Simulation summary

HSE06 + spin-orbit coupling gives conduction-band electrons in monoclinic MgO6P2 in No. 15 a Seebeck coefficient α for a doping density of 1e+18/cm³ at 600 K of -495 uV/K, a Seebeck coefficient α for a doping density of 1e+19/cm³ at 600 K of -300 uV/K and a Seebeck coefficient α for a doping density of 1e+20/cm³ at 600 K of -125 uV/K.

r2SCAN meta-GGA predicts that monoclinic Cu5La4Pt2 in No. 10 has an enthalpy of formation of -0.4 eV/atom.

HSE12s gives a (001) slab of cubic Al12Ni in No. 204 (film thickness 11.2 Å) an E_vac − EF of 4.1 eV.

r2SCAN meta-GGA gives monoclinic HfY2Zn3 in No. 12 an atomic volume of 21 A^3/atom.

r2SCAN meta-GGA predicts that CaMg(PO4)F in C2/c has a rigidity modulus of 46.2 GPa, a modulus of elasticity in tension of 121 GPa, a Poisson ratio (ν) of 0.30, a crystal density of 3.26 g/cm³, a bulk modulus B of 99.5 GPa and an AU of 2.7. In experiments on it, the density is 3.32 g/cm³ (isokite, natural mineral, about 1.6 wt% SrO).

r2SCAN meta-GGA gives monoclinic Ba6FO5 in No. 12 (at a temperature of 300 K) (remark: metallic, and in good metals electrons carry most of the heat; the lattice part leaves out scattering by electrons, so may be too high) a lattice contribution to the thermal conductivity of 3.6 W/(m·K), a phonon thermal conductivity of the isotopically pure crystal of 3.6 W/(m·K), a lattice thermal conductivity at a grain size of 100 nm of 2.3 W/(m·K), a thermal diffusivity of the lattice of 2.0 mm²/s, a volumetric heat capacity at constant volume of 1.84 MJ/(m³ K) and an anharmonic phonon linewidth as a percentage of phonon frequency (weighted by heat capacity) of 5.6.

r2SCAN meta-GGA gives monoclinic F12Sn5 in No. 14 an elastic tensor component C11 of 38.9 GPa, an elastic tensor component C12 of 7.6 GPa, an elastic tensor component C13 of 4.9 GPa, an elastic tensor component C22 of 27.2 GPa, an elastic tensor component C23 of 4.9 GPa and an elastic tensor component C33 of 17.8 GPa.

rev-vdW-DF2 gives trigonal S4Sn2Te2Zr in No. 164 a density of states N(E) averaged over approximately EF ± 0.2 eV of 0.387 states/eV per atom.

r2SCAN+U shifted to the HSE06 gap predicts that CaFe2(SeO3)4 in P1 has a zero-frequency electronic refractive index of 1.97, an electronic part of the relative permittivity (εel) of 3.87, a refractive index at a wavelength of 589 nm of 2.03, an optical birefringence (λ → ∞) of 0.154, a birefringence value (Δn) at λ = 589 nm of 0.174 and an Abbe number Vd of 19.

DFT (PBEsol) predicts that cubic MgNi2Zr in No. 225 has a density of states N(E) averaged over approximately EF ± 0.2 eV of 0.707 states/eV per atom and an average band velocity magnitude at EF of 4.599 10⁵ m/s.

r2SCAN+U gives monoclinic CrFeO8P2 in No. 11 an elastic tensor component C46 of 7.5 GPa.

r2SCAN meta-GGA predicts that SrAcAl3O7 in Cmm2 has an enthalpy of formation of -3.4 eV/atom.

r2SCAN+rVV10 predicts that Cs3Ag2PbCl9 in P-3m1 has a density of states at the Fermi level with spin-orbit coupling of 0.31 per eV per atom.

r2SCAN meta-GGA gives CrPd3Au4 in Immm an elastic tensor component C11 of 201 GPa, an elastic tensor component C12 of 145 GPa, an elastic tensor component C13 of 137 GPa, an elastic tensor component C22 of 199 GPa, an elastic tensor component C23 of 137 GPa and an elastic tensor component C33 of 200 GPa.

r2SCAN meta-GGA predicts that orthorhombic Nb2O7Ra2 in No. 36 has an average partial charge on radium by Bader partitioning of 1.67 e, an average partial charge on niobium by Bader partitioning of 2.76 e and an average partial charge on oxygen by Bader partitioning of -1.27 e.

DD-RSH-CAM predicts that antisite zinc on the sulfur sublattice (Zn_S) in monoclinic Mg2S3Zn in No. 9 (at (0.38, 0.08, 0.13), Wyckoff 4a) (remark: further charges may be stable) has a (4+/2+) defect level above the top of the valence band of 1.28 eV, a (4+/2+) defect level below the bottom of the conduction band of 3.77 eV, a (2+/+) defect level above the top of the valence band of 2.95 eV, a (2+/+) defect level below the bottom of the conduction band of 2.10 eV, a (+/0) defect level above the top of the valence band of 3.25 eV and a (+/0) defect level below the bottom of the conduction band of 1.80 eV.

r2SCAN meta-GGA predicts that tetragonal AuFe2Ni9 in No. 123 has a volume scaling exponent of the magnetic moment of 0.47 and a bulk modulus B of 207 GPa.

r2SCAN+rVV10 predicts that monoclinic BiK2Se4Sm in No. 10 has an atomic volume of 30 A^3/atom.

r2SCAN meta-GGA gives rhombohedral HoO2Rb in No. 166 (remark: 4f levels left out) an E_above_hull of 0.0 meV/atom and a crystal density of 6.98 g/cm³.

r2SCAN+rVV10 gives monoclinic C2H5IN6PbS in No. 14 a 6s-projected electron count per Pb site in the occupied bands of 1.9, a Pb 6s-band center vs. VBM (occupied states) of -6.41 eV, a 6p-projected electron count per Pb site in the occupied bands of 1.3, a Pb 6p-band center vs. VBM (occupied states) of -3.30 eV, a 2p-projected electron count per C site in the occupied bands of 2.0 and a C 2p-band center vs. VBM (occupied states) of -6.52 eV.

r2SCAN+rVV10 predicts that Ba2AgZn3Sb4 in P-4m2 has an ε2^inter(3 eV) of 19 and an ε2^inter(5 eV) of 6.5.

r2SCAN meta-GGA predicts that a (110) slab of cubic CoFeGaTi in No. 216 (terminated by CoFeGaTi over CoFeGaTi) has a specific surface energy of 2.7 J m-2.

r2SCAN+rVV10 predicts that monoclinic C6H5BrN2 in No. 14 has an elastic tensor component C11 of 16.4 GPa, an elastic tensor component C12 of 8.4 GPa, an elastic tensor component C13 of 9.7 GPa, an elastic tensor component C22 of 24.0 GPa, an elastic tensor component C23 of 14.4 GPa and an elastic tensor component C33 of 30.1 GPa.

r2SCAN+rVV10 with HSE06 band edges predicts that tetragonal Zn3P2(100) on top of cubic InP(110), fit 2 has a VBO (Zn3P2 relative to InP) of 0.428 eV and a CBO (Zn3P2 relative to InP) of 0.217 eV.